Calculated properties

MgO12P4V in C2/c; r2SCAN+U (remark: the magnetic order is undecided); net magnetic moment 3.00 μB/formula unit
TlNbTe2 in P-3m1; r²SCAN; net magnetic moment 0.00 μB/formula unit
Sc5Tl3 in I4/mcm; r²SCAN; net magnetic moment 0.33 μB/formula unit
In2VO5 in Pna21; r2SCAN+U; net magnetic moment 1.00 μB/formula unit
NNa2Sr4 in I4_1/amd; r²SCAN; net magnetic moment 0.00 μB/formula unit
Br5Mn3 in Pm; PBE+U (remark: the magnetic order is undecided); net magnetic moment 5.00 μB/formula unit
Nb2GeC MAX phase in P63/mmc; r²SCAN; net magnetic moment 0.00 μB/formula unit
AsGe5La2PdPt in P4mm; r²SCAN; net magnetic moment 0.00 μB/formula unit